Calculated properties

- AgCO2 [C2/m, no. 12]: r2SCAN+D4 (remark: without LO-TO splitting) highest Γ-point phonon frequency 1648 cm-1
- Tc2TiBa3O9 [P-3m1, no. 164]: r²SCAN V/N 13.0 Å³ per atom
- Hf2Si [I4/mcm, no. 140]: WC calculated band-gap energy 0.00 eV
- Ge3Si3N8 [R3, no. 146], neutral N self-interstitial, 28-atom cell: GGA-PBEsol total spin magnetic moment of the cell 1 Bohr magnetons, maximum atom-resolved spin moment 0.290 Bohr magnetons
- Ni2CaP2 [I4/mmm, no. 139], on the lattice of YNi2P2: DFT-LDA calculated band-gap energy 0.00 eV
- Mo3CrN4 [P-6m2], (11-20) surface, 4.2 Å film: DFT-LDA (remark: doubtful) electron work function 4.56 eV
- InZnY [Imma, no. 74]: PET-OMat-S (machine-learned potential) lowest ω_opt(Γ) (< 0 if imaginary) 35.71 cm-1
- HfTiTe [C2/m], no spin: r2SCAN+rVV10 formation energy per atom -0.53 eV/atom